DFT results

ScPbIO6 (P312) by B3LYP => volume of the unit cell 136.3 Å³, number of atoms in the cell 9, volume per atom 15.14 Å³
Zr-Fe-Ni compound Zr6FeNi (I4/mmm, #139) by PBEsol => volume of the unit cell 300.5 Å³, number of atoms in the cell 16
Ge7C (P-43m, #215) by PBEsol => volume of the unit cell (8 atoms) 158.7 Å³, volume per atom 19.84 Å³
titanium oxide Ti4O5 (I4/m, #87) by r2SCAN => volume of the unit cell 180.2 Å³, number of atoms in the cell 18, volume per atom 10.01 Å³
2H-tantalum diselenide (P6_3/mmc, #194) by r2SCAN+D3(BJ) => volume of the unit cell (Z = 2) 133.5 Å³, volume per atom 22.26 Å³
Na2CaPt2 (I4/mmm) by r2SCAN => volume of the unit cell (10 atoms) 204.8 Å³, volume per atom 20.48 Å³
Ba-Zn-In-Sn compound BaZn2InSn (P4/nmm, #129) by r2SCAN+SOC => volume of the unit cell 253.5 Å³, number of formula units Z 2
Y-Os-Al compound YOsAl2 (Cmcm, #63) by r2SCAN => volume of the unit cell (Z = 4) 307.4 Å³
aluminum osmium oxide AlOsO4 (P-42_1m, #113) by r2SCAN => volume of the unit cell 118.8 Å³, number of formula units Z 2, volume per atom 9.900 Å³
BaSrHfZrO6 (F-43m, #216) by HSE06 => volume of the unit cell (40 atoms) 574.8 Å³
KAt (potassium astatide) (Fm-3m, #225) by r2SCAN+D3(BJ)-ATM => volume of the unit cell (Z = 4) 375.1 Å³
Ag-Zn-Sn compound Ag6ZnSn (Pmm2, #25) by PET-OMAD-S (machine-learned potential) => volume of the unit cell 136.1 Å³, number of formula units Z 1, volume per atom 17.02 Å³